Computed values

We ran HSE06 on monoclinic Cs₂SrSn₂Se₃S (Cm) and found that its mean distance from Se to its nearest neighbour is 2.679 Å and its mean distance from S to its nearest neighbour is 2.680 Å.